Calculated properties

At the r²SCAN+rVV10 level, non-crystalline Hf20.7Al6.5Zr5.5Ti1.7O65.6 (remark: a learned potential made the glass; this method failed its lab check; its conductivities tend to be low) shows an Allen-Feldman thermal conductivity at 100 K of 0.394 W m⁻¹ K⁻¹, an Allen-Feldman thermal conductivity at 150 K of 0.559 W m⁻¹ K⁻¹, an Allen-Feldman thermal conductivity at 200 K of 0.689 W m⁻¹ K⁻¹, an Allen-Feldman thermal conductivity at 250 K of 0.786 W m⁻¹ K⁻¹, an Allen-Feldman thermal conductivity at 400 K of 0.948 W m⁻¹ K⁻¹ and an Allen-Feldman thermal conductivity at 500 K of 0.999 W m⁻¹ K⁻¹.